Simulation summary

With r2SCAN+U+rVV10, we obtain for Pb₂Mn₃O₈ [C2/m] a barrier height for layer gliding of 18.44 meV Å⁻² and an interlayer sliding barrier (at the harder gap if there are two) of 18.44 meV Å⁻².
With HSE06, we obtain for F(O)-Al(Ti) in rutile titanium(IV) oxide [P4₂/mnm] (remark: sensitive to the host's soft mode) a net spin moment at charge +1 of 1 μB, a net spin moment at charge 0 of 0 μB and a net spin moment at charge -1 of 1 μB.
Calculations on CoRhPt₂ [Cmmm] with r²SCAN yield an enthalpy of formation of -0.11 eV per atom.
With PBEsol with spin–orbit coupling, we obtain for HfAuGa [P6̄m2] an a-axis resistivity at 300 K of 41 μΩ cm and a resistivity ρc at T = 300 K of 72 μΩ cm.
Calculations on the Cl(S) defect in cesium tetrathioarsenate (Cs₃AsS₄) [Pnma] (Wyckoff position 4c at (0.21, 0.25, 0.75), growth conditions giving the defect its lowest formation energy) with r2SCAN+rVV10 with HSE06 band edges yield an energy of formation for net charge +1 with the electron chemical potential at the VBM of -0.43 eV, an energy of formation for net charge 0 with the electron chemical potential at the VBM of 1.05 eV and an energy of formation for net charge -1 with the electron chemical potential at the VBM of 3.07 eV.
Calculations on BaSrSiO₄ [P2₁2₁2₁] with r²SCAN yield an elastic stiffness constant C11 of 145 GPa, an elastic stiffness constant C12 of 47.0 GPa, an elastic stiffness constant C13 of 51.4 GPa, an elastic stiffness constant C22 of 190 GPa, an elastic stiffness constant C23 of 49.8 GPa and an elastic stiffness constant C33 of 158 GPa.
Calculations on C16H17NO2S [P21] with r2SCAN+rVV10 yield a volume per atom of 9.3 Å³ per atom.
With r²SCAN, we obtain for Cu₃Mn₄S₈ [Cm] a calculated Eg (insulating spin channel) of 1.06 eV.
Calculations on Sr₁₂AgPt₃ [R3̄] with PBEsol yield a DOS near EF (about ±0.4 eV) of 0.712 states/eV per atom and an enthalpy of mixing ΔH_mix from the R3̄c end members Sr₃Pt and Sr₃Ag of -5.052 meV per atom.
With r2SCAN+U, we obtain for CdCo(AsO₄)(OH) [Pnma] an energy above the convex hull of 0.0 meV per atom and a theoretical density of 5.41 g cm⁻³.
Calculations on Ca₂RhIr₃ [R3̄m] with HSE06 yield a calculated band-gap energy of 0.00 eV.
Calculations on electrons in Cd3O2Cl2 [P21/c] with r2SCAN with spin–orbit coupling yield a peak thermoelectric power factor per relaxation time at 300 K of 2.0 ×10¹⁰ W/(m K² s), a peak thermoelectric power factor per relaxation time at 600 K of 5.6 ×10¹⁰ W/(m K² s) and a peak thermoelectric power factor per relaxation time at 900 K of 10 ×10¹⁰ W/(m K² s).
Calculations on La₈RuAu₂C [P1̄] with r²SCAN yield an orbital-resolved DOS at EF for La 5d (eV⁻¹ per La atom) of 0.87, an orbital-resolved DOS at EF for La 4f (eV⁻¹ per La atom) of 0.079, an orbital-resolved DOS at EF for Ru 4d (eV⁻¹ per Ru atom) of 0.21, an orbital-resolved DOS at EF for Au 5d (eV⁻¹ per Au atom) of 0.082 and an orbital-resolved DOS at EF for C 2p (eV⁻¹ per C atom) of 0.19.
Calculations on Pd3Se2 [R32] with PBEsol yield an in-plane ρλ product of 21.62 10⁻¹⁶ Ω m², a ρ0λ along c of 21.88 10⁻¹⁶ Ω m², a νH of 0.355, a longitudinal acoustic velocity (polycrystalline average) of 4.230 km/s, a shear sound speed (polycrystalline) of 2.004 km/s and a Debye temperature from elastic wave velocities of 254.6 K.
With r²SCAN, we obtain for Ca₂ScS₃ [P3̄m1] an unscreened plasma frequency of 3.11 eV, an RMS Fermi velocity of 5.24 ×10⁵ m/s, a ρ0λ product of 27.2 ×10⁻¹⁶ Ω m², a plasma frequency along the direction where it is lowest of 1.40 eV, a maximum plasma frequency of 3.68 eV and a ρλ product along the best axis of 19.5 ×10⁻¹⁶ Ω m².
With r2SCAN+D3(BJ), we obtain for Hf2PtS5Se [P3m1] (+2% uniaxial strain along [1-100]) a strain-induced change in total energy of 3.985 meV per atom and a uniaxial stress σ (positive in tension) of 2.974 GPa.
With r2SCAN+rVV10 shifted to the HSE06 gap, we obtain for BaAlSbSe₄ [P2₁/m] a 589 nm refractive index for polarization 4° off the c-axis of 2.85, a refractive index at 589 nm nearly normal to the bc plane of 2.89 and a refractive index nb at 589 nm of 2.93.
With r2SCAN with HSE06 band edges, we obtain for the Br(S) defect in K₂ZnSb(SH)S₃ [P1̄] (on the 2i (0.01, 0.8, 0.29) site) a zero-phonon line (ZPL) for hole capture at q = 0 of 1.99 eV, a Franck–Condon relaxation energy on hole trapping by the 0 charge state of 0.93 eV, a ⟨ħω⟩ (h⁺ capture, initial q = 0) of 19 meV, a lower bound on the Huang–Rhys factor S for hole capture in charge state 0 of 49.0, a classical barrier height Eb for nonradiative h⁺ capture at q = 0 of 0.30 eV and an Eem (radiative h⁺ capture, initial charge 0) of 1.06 eV.
Calculations on a Rh(111)/BaNiO₃(101̄0) junction with r2SCAN+rVV10 (remark: this method failed a lab check: work of separation) yield a W_sep of 1.04 J/m².
With r²SCAN, we obtain for CsPaWO₆ [Imma] a W 5d electron count per atom (filled states) of 3.0, a normalized first moment of the occupied W 5d projected density of states about the VBM of -4.27 eV, an O 2p electron count per atom (filled states) of 4.7 and a normalized first moment of the occupied O 2p projected density of states about the VBM of -2.20 eV.
Calculations on Mn₂CrV₃(PO₄)₆ [P1] with r2SCAN+U yield a Cr-site Vzz of 0.56 ×10²¹ V/m², a quadrupole asymmetry parameter for chromium of 0.39, a magnitude of the Cr quadrupole coupling constant of 2.04 MHz and a highest NQR transition frequency for Cr of 1.04 MHz.
With r²SCAN, we obtain for Ni₇Pt₃ [Pmm2] a shear modulus of 88.3 GPa, an E of 234 GPa, a transverse contraction ratio of 0.32, a theoretical density of 13.6 g cm⁻³, a bulk modulus B of 221 GPa and an A^U of 1.2.
With r2SCAN+rVV10, we obtain for ordered CsAgSe₀.₅S₀.₅ [P2₁/m] an energy above the convex hull of 28 meV per atom, a cohesive energy of the solid of 3.06 eV per atom and a theoretical density of 4.09 g cm⁻³.
Calculations on Ra2CoMoO6 [Fm-3m] with r2SCAN+U yield a Mo-site Vzz of -0.079 ×10²¹ V/m², a quadrupole asymmetry parameter for molybdenum of 0.76, a magnitude of the Mo quadrupole coupling constant of 0.042 MHz, a highest NQR transition frequency for Mo of 0.012 MHz, an O-site Vzz of 3.59 ×10²¹ V/m² and a quadrupole asymmetry parameter for oxygen of 0.08.
With PET-OMat-S+D3(BJ) (machine-learned potential), we obtain for RbTaSI₄ [C2] a lowest zone-center optical phonon frequency (negative if imaginary) of 41.03 cm⁻¹.
Calculations on the (10-1) surface of TiSi17N24 [Pm] with r²SCAN yield a γ_surf of 2.26 J/m².
With r2SCAN+rVV10, we obtain for ScPaS₄ [C2/m] an electron band mass of 3.80 m_e.
Calculations on silver plumbite (Ag₂PbO₂) [C2/c] (under biaxial strain of -1.2% in the (010) plane) with PBEsol yield a lowest zone-center optical phonon frequency (negative if imaginary) of 36.19 cm⁻¹, an average high-frequency dielectric constant of 8.304 and a static refractive index n(0) averaged over directions of 2.882.
With r²SCAN, we obtain for PtRhNiAl3 [P4mm] a volume per atom of 13.1 Å³ per atom.
Calculations on ScNiRh2 [P4/mmm] with r²SCAN yield a mean imaginary part of the interband dielectric function from 800 to 2500 nm of 52.
With PBEsol, we obtain for ordered Mg₀.₂₅Zn₀.₅Hg₀.₂₅S [I4̄] a mh* (harmonic average over directions) of 0.364 m_e.
With r²SCAN, we obtain for PdGaO₂ [P6₃/mmc] a shear modulus of 79.8 GPa, an E of 210 GPa, a transverse contraction ratio of 0.32, a theoretical density of 7.66 g cm⁻³, a bulk modulus B of 183 GPa and an A^U of 1.8.